{"compound": "KSc2Zr2C3F2", "space_group": "No. 166", "method": "r2SCAN+rVV10", "unit-cell volume (hexagonal axes) [Å³]": 414.0, "number of atoms in the cell": 30, "volume per atom [Å³]": 13.80}
{"compound": "Rb2PdSSe", "space_group": "No. 36", "method": "r2SCAN+D3(BJ)-ATM", "unit-cell volume [Å³]": 567.4, "number of atoms in the cell": 20, "volume per atom [Å³]": 28.37}
{"compound": "LiMgBN2", "space_group": "I-4m2", "method": "rev-vdW-DF2", "unit-cell volume (10 atoms) [Å³]": 127.2}
{"compound": "SrHgZnF6", "space_group": "No. 163", "method": "r²SCAN", "unit-cell volume [Å³]": 283.0, "number of atoms in the cell": 18}
{"compound": "GaAl3As2BiSb", "space_group": "No. 8", "method": "GGA-PBEsol", "unit-cell volume [Å³]": 422.5, "number of formula units Z": 2}
{"compound": "antiperovskite Sc3AlC", "space_group": "Pm-3m", "method": "rSCAN", "unit-cell volume [Å³]": 91.30, "number of formula units Z": 1}
{"compound": "BaLaNO", "space_group": "No. 160", "method": "TM", "unit-cell volume (hexagonal axes, 12 atoms) [Å³]": 236.9}
{"compound": "CoNiHg2", "space_group": "No. 123", "method": "r²SCAN", "unit-cell volume (Z = 1) [Å³]": 62.77}
{"compound": "AlNb3O9", "space_group": "P-6c2", "method": "r²SCAN", "unit-cell volume (Z = 2) [Å³]": 505.2}
{"compound": "CuIn2AsSe2", "space_group": "I-4m2", "method": "r2SCAN-L", "unit-cell volume [Å³]": 314.3, "number of atoms in the cell": 12}
{"compound": "potassium hexafluoropalladate(IV) (K2PdF6)", "space_group": "No. 164", "method": "HSE", "unit-cell volume [Å³]": 137.3, "number of formula units Z": 1, "volume per atom [Å³]": 15.26}
{"compound": "barium monofluorophosphate (BaPO3F)", "space_group": "No. 62", "method": "r²SCAN", "unit-cell volume [Å³]": 361.7, "number of atoms in the cell": 24}
{"compound": "PbCuOSe", "space_group": "No. 129", "method": "r²SCAN", "unit-cell volume [Å³]": 158.6, "number of atoms in the cell": 8}
{"compound": "InGa3Sb4", "space_group": "No. 160", "method": "MACE-MPA-0 (machine-learned potential)", "unit-cell volume (hexagonal axes) [Å³]": 752.8, "number of formula units Z": 3}
{"compound": "Ba2GaTe4", "space_group": "No. 11", "method": "r²SCAN", "unit-cell volume (14 atoms) [Å³]": 523.8}
{"compound": "Sc6PtP2Se3", "space_group": "No. 12", "method": "r²SCAN", "unit-cell volume (24 atoms) [Å³]": 478.6}